[HSE] Y2MnTe4 (space group Fd-3m): calculated band gap = 1.23 eV
[r²SCAN] MnFe3As4 (space group Pm): total magnetic moment per atom = 0.13 μB per atom
[HSE] Ni2TiSn (space group Fm-3m): calculated band gap = 0.00 eV [expt.: band gap = 0 eV (Heusler, a metal, no gap)]
[r²SCAN] Pd4Cu2Au3 (space group C2/m): Re(ε) at 633 nm = -9.3, imaginary part of the dielectric constant at a wavelength of 633 nm = 17
[r²SCAN+rVV10] copper monotelluride (CuTe) (space group P-3m1) (remark: metallic, and in good metals electrons carry most of the heat): B/G ratio = 2.71, longitudinal sound velocity vL = 2.71 km/s, shear wave velocity = 1.35 km/s, Debye-averaged speed of sound = 1.51 km/s, Debye temperature = 157 K, κ_min = 0.37 W/(m·K)
[r²SCAN0, of the electrons alone, at long wavelengths] Ba3Lu4O9 (space group R3): birefringence = 0.024, index of refraction (n) = 1.902
[r²SCAN] Sr3Bi2V3O14 (space group P-1): elastic modulus c11 = 140 GPa, elastic modulus c12 = 25.2 GPa, elastic modulus c13 = 64.0 GPa, elastic modulus c22 = 81.5 GPa, elastic modulus c23 = 36.5 GPa, elastic modulus c33 = 133 GPa
[r²SCAN] CaLa2Ni9 (space group R3m): ρλ product along the least favorable axis = 25.5 ×10⁻¹⁶ Ω m², transport spin polarization Pt = 2 %